Computed values

trigonal CaRhTeO6 [#149]
functional: r²SCAN
bulk over shear modulus: 2.03
longitudinal sound speed: 5.97 km/s
transverse sound speed: 3.25 km/s
mean sound speed: 3.63 km/s
Debye temperature: 460 K
minimum lattice thermal conductivity: 1.3 W/(m K)

CuPdSnS4 [Imma]
functional: r²SCAN
remark: metallic, and in good metals electrons carry most of the heat
bulk over shear modulus: 2.65
longitudinal sound speed: 5.10 km/s
transverse sound speed: 2.56 km/s
mean sound speed: 2.87 km/s
Debye temperature: 319 K
minimum lattice thermal conductivity: 0.79 W/(m K)

HfPdP [P-62m]
functional: r²SCAN
remark: metallic, and in good metals electrons carry most of the heat
bulk over shear modulus: 2.43
longitudinal sound speed: 4.92 km/s
transverse sound speed: 2.54 km/s
mean sound speed: 2.84 km/s
Debye temperature: 337 K
minimum lattice thermal conductivity: 0.89 W/(m K)

HgZnTe2 [I-42d]
functional: r2SCAN+rVV10
bulk over shear modulus: 2.55
longitudinal sound speed: 3.23 km/s
transverse sound speed: 1.64 km/s
mean sound speed: 1.84 km/s
Debye temperature: 174 K
minimum lattice thermal conductivity: 0.37 W/(m K)

monoclinic Ca3Pt3Ge [#12]
functional: r²SCAN
remark: metallic, and in good metals electrons carry most of the heat
bulk over shear modulus: 2.86
longitudinal sound speed: 3.59 km/s
transverse sound speed: 1.75 km/s
mean sound speed: 1.97 km/s
Debye temperature: 209 K
minimum lattice thermal conductivity: 0.50 W/(m K)

ErPd2Si [Pnma]
functional: r²SCAN
remark: metallic, and in good metals electrons carry most of the heat
bulk over shear modulus: 2.58
longitudinal sound speed: 4.66 km/s
transverse sound speed: 2.36 km/s
mean sound speed: 2.64 km/s
Debye temperature: 305 K
minimum lattice thermal conductivity: 0.78 W/(m K)

orthorhombic V2SiO4 [#62]
functional: r2SCAN+U
bulk over shear modulus: 2.07
longitudinal sound speed: 7.51 km/s
transverse sound speed: 4.07 km/s
mean sound speed: 4.54 km/s
Debye temperature: 607 K
minimum lattice thermal conductivity: 1.8 W/(m K)

Ca2MgAsP [Cmc21]
functional: r²SCAN
bulk over shear modulus: 1.51
longitudinal sound speed: 5.65 km/s
transverse sound speed: 3.35 km/s
mean sound speed: 3.71 km/s
Debye temperature: 381 K
minimum lattice thermal conductivity: 0.82 W/(m K)